Computed values

[LDA] Sr2Zn3Al in Cm: conventional cell volume (12 atoms) = 265.8 Å³
[GGA-PBEsol] CdAg4La5 in P4/mmm, #123: conventional cell volume = 268.6 Å³, number of formula units Z = 1
[r²SCAN] Ni3LiB2 in Imma, #74: conventional cell volume (Z = 4) = 229.9 Å³
[PBE0] tetradymite-type Sb2Te2Se: conventional cell volume (hexagonal axes) = 483.2 Å³, number of atoms in the cell = 15